DFT results

Task: estimate the r2SCAN result for Ca2Nd2NiMnO8 [Cmme].
Answer: volume of the unit cell (Z = 4) 686.6 Å³

Q: What does PBEsol give for ZnMnF6 [R-3]?
A: The cell volume (hexagonal axes, Z = 3) is 286.0 Å³ and the volume per atom is 11.92 Å³.

Task: estimate the r2SCAN+rVV10 result for antifluorite sodium selenide.
Answer: conventional cell volume 307.7 Å³ and number of formula units Z 4

Q: What does MACE-MPA-0 (machine-learned potential) give for Al7PSb6 [I-4m2]?
A: The cell volume V (Z = 2) is 794.3 Å³ and the volume per atom is 28.37 Å³.

Task: estimate the MACE-MPA-0 (machine-learned potential) result for ZrTi3Si8 [Pmm2].
Answer: unit cell volume 179.2 Å³, number of formula units Z 1 and volume per atom 14.93 Å³

Task: estimate the LDA result for tetragonal silver thiogallate.
Answer: unit-cell volume (Z = 4) 328.4 Å³

Task: estimate the r2SCAN result for Li2CaBr4 [C2/m].
Answer: conventional cell volume 402.4 Å³ and number of atoms in the cell 14

Q: What does PBEsol give for SrMnZn3 [Pm-3m] (remark: not the ground state)?
A: The cell volume V is 105.8 Å³ and the number of formula units Z is 1.

Task: estimate the r2SCAN+rVV10 result for RbCeTe2 [R-3m].
Answer: unit cell volume (hexagonal axes, 12 atoms) 476.9 Å³ and volume per atom 39.74 Å³

Q: What does LDA give for rock-salt vanadium carbide?
A: The unit cell volume is 68.36 Å³ and the number of atoms in the cell is 8.

Task: estimate the r2SCAN+rVV10 result for LiBaPuSe3 [Cmcm].
Answer: unit cell volume (24 atoms) 651.8 Å³

Task: estimate the PBE result for aluminum antimonide [F-43m].
Answer: conventional cell volume 242.0 Å³ and number of atoms in the cell 8

Task: estimate the r2SCAN result for V3WRu2 [Cmmm].
Answer: unit cell volume (Z = 4) 328.5 Å³ and volume per atom 13.69 Å³

Q: What does r2SCAN give for CsNaLiAlO3 [Cc]?
A: The unit cell volume (Z = 4) is 422.5 Å³ and the volume per atom is 15.09 Å³.

Q: What does PBE give for SnGe2SeTe2 [P3m1]?
A: The cell volume V (Z = 1) is 169.1 Å³.

Task: estimate the PET-OMAD-S (machine-learned potential) result for wurtzite MgSe [P63mc].
Answer: conventional cell volume 104.6 Å³ and number of formula units Z 2

Task: estimate the PBE+D3(BJ) result for Zn2Ga2Te5 [P-3m1].
Answer: volume of the conventional unit cell 220.0 Å³ and number of atoms in the cell 9

Task: estimate the PBE+U result for LaTeVO6 [Cc].
Answer: conventional cell volume (36 atoms) 504.0 Å³ and volume per atom 14.00 Å³

Q: What does vdW-DF3-opt2 give for β-sodium disulfide?
A: The volume of the conventional unit cell is 173.3 Å³ and the number of atoms in the cell is 8.

Task: estimate the SevenNet-0 (machine-learned potential) result for CrMo2Ru6Si3 [Immm].
Answer: unit-cell volume 327.0 Å³ and number of atoms in the cell 24

Task: estimate the r2SCAN result for lead(II) bromide [Fm-3m].
Answer: conventional cell volume (12 atoms) 400.0 Å³

Q: What does r2SCAN give for FeCoSi4 [P4/mmm]?
A: The unit cell volume is 75.78 Å³ and the number of formula units Z is 1.

Task: estimate the TM result for RuCuAl6 [Fm-3m].
Answer: volume of the conventional unit cell 452.1 Å³, number of atoms in the cell 32 and volume per atom 14.13 Å³

Task: estimate the r2SCAN+rVV10 result for Na3SnBi2 [Fmm2].
Answer: unit-cell volume (Z = 8) 1317 Å³